crystal & space group & method & result \\
\hline
BeCd3Se2Te2 & P3m1 & PBE & unit cell volume (Z = 1) 238.2 Å³; volume per atom 29.78 Å³ \\
Au3AsSe4 & P-43m & r2SCAN & unit cell volume (Z = 1) 205.4 Å³; volume per atom 25.67 Å³ \\
SrTl2S2 & R-3m & rVV10 & unit cell volume (hexagonal axes, 15 atoms) 449.0 Å³ \\
Pb2SSe & R-3m & LDA & unit cell volume (hexagonal axes) 313.1 Å³; number of formula units Z 3 \\